* Li₂Cr₂Si₄O₁₁ (P-1): r²SCAN+U net magnetization 0.00 μ_B/atom
* copper ruthenium tantalum oxide CuRuTaO₆ (Pc): r²SCAN+U net magnetization 0.00 μ_B/atom
* Zr-Fe-Ru compound Zr₅Fe₄Ru (P4/mmm): r²SCAN net magnetization 0.00 μ_B/atom
* Fe-Pd compound Fe₃Pd₅ (P4/mmm), -1.6% axial strain in the [100] direction: r²SCAN net magnetization 1.38 μ_B/atom
* titanium tantalum carbide Ti₅Ta₇C₈ (R3m): r²SCAN net magnetization 0.00 μ_B/atom
* palladium iron telluride PdFe₂Te₄ (C2/m), moments alternating up-down-up-down: AM05 net magnetization 0.00 μ_B/atom
* Mg-Ir-Co-Al compound MgIrCoAl (F-43m), (110) face, 12.6-Å-thick slab: HSE06 net magnetization 0.37 μ_B/atom
* Li₂AgAsS₄ (I-42m): r²SCAN net magnetization 0.00 μ_B/atom
* lithium cobalt tin sulfide Li₄CoSn₂S₇ (C2): rSCAN net magnetization 0.21 μ_B/atom
* chromium orthoniobate (CrNbO₄) (I4₁md): r²SCAN+U net magnetization 0.00 μ_B/atom
* LiHg₂AlPo₄ (I-4): r²SCAN net magnetization 0.00 μ_B/atom
* TiTaO4 (Cmm2): r²SCAN+U net magnetization 0.00 μ_B/atom